DFT results

KMgHfF7 (Cmcm, no. 63)
functional: r2SCAN+rVV10
cell volume (40 atoms): 539.2 Å³

B7N2P5 (I-4m2, no. 119)
functional: SG4
volume of the conventional unit cell: 273.3 Å³
number of formula units Z: 2

Mn2STe (Cm)
functional: PET-OMat-S (machine-learned potential)
volume of the unit cell: 427.5 Å³
number of atoms in the cell: 16
volume per atom: 26.72 Å³

Mg2SiGeO6 (R3)
functional: BLYP+D3(BJ)
volume of the unit cell (hexagonal axes): 284.8 Å³
number of atoms in the cell: 30

LaO2 (C2/m, no. 12)
functional: HSE06 hybrid DFT
volume of the unit cell (12 atoms): 184.7 Å³

ZnSe (P4/nmm, no. 129)
functional: rVV10
volume of the conventional unit cell: 92.14 Å³
number of formula units Z: 2

Au3SF2 (Immm, no. 71)
functional: r2SCAN+D3(BJ)-ATM
volume of the conventional unit cell (12 atoms): 201.3 Å³

NbP2Se7 (Cccm, no. 66)
functional: r2SCAN+rVV10
unit cell volume: 2140 Å³
number of formula units Z: 8

Ca2LaO3 (P-3m1)
functional: GGA-PBEsol
cell volume V (6 atoms): 87.24 Å³
volume per atom: 14.54 Å³

Rb2Te2 (Cmmm, no. 65)
functional: r2SCAN+rVV10
volume of the unit cell: 312.6 Å³
number of formula units Z: 2

AgCuTeO4 (I-4, no. 82)
functional: MACE-MPA-0 (machine-learned potential)
remark: doubtful: it relaxed to a cell whose proportions differ from the given one's by over 8%
unit cell volume (Z = 2): 232.7 Å³

Ge5SSe2Te2 (I4mm)
functional: r2SCAN+SOC
volume of the unit cell: 488.5 Å³
number of formula units Z: 2

Ta3Ga2B2 (Immm, no. 71)
functional: r2SCAN+SOC
conventional cell volume (14 atoms): 183.6 Å³

Cs2Au2ZnHgTe4 (C222, no. 21)
functional: PET-OMAD-S (machine-learned potential)
unit cell volume: 697.1 Å³
number of formula units Z: 2

Sr2Pa(SH)S4 (Cmc21, no. 36)
functional: r2SCAN meta-GGA
volume of the conventional unit cell: 854.3 Å³
number of atoms in the cell: 36

MgLaRh4 (F-43m, no. 216)
functional: GGA-PBEsol
cell volume V (24 atoms): 412.6 Å³

Cs2BaZn2Se4 (C2/m, no. 12)
functional: r2SCAN meta-GGA
conventional cell volume: 602.4 Å³
number of formula units Z: 2

Sc2Se5O13 (P-1)
functional: r2SCAN+rVV10
unit-cell volume (40 atoms): 528.0 Å³
volume per atom: 13.20 Å³

SnPb3C2Ge2 (R3m, no. 160)
functional: GGA-PBEsol
cell volume (hexagonal axes): 546.3 Å³
number of atoms in the cell: 24

C26H8Cl2F14N2O4 (P-1, no. 2)
functional: r2SCAN+D3(BJ)
unit cell volume: 625.4 Å³
number of formula units Z: 1

BaZn2V2O8 (P-3, no. 147)
functional: r2SCAN+U
cell volume V (13 atoms): 217.8 Å³

La3Sc3Sb5Te (P3m1, no. 156)
functional: r2SCAN meta-GGA
cell volume V: 360.2 Å³
number of formula units Z: 1

TiS2 (P-3m1, no. 164)
functional: DFT-LDA
conventional cell volume: 51.66 Å³
number of formula units Z: 1
volume per atom: 17.22 Å³

Ag2FeSnSe4 (Pmn21)
functional: r2SCAN+rVV10
cell volume V (Z = 2): 413.6 Å³
volume per atom: 25.85 Å³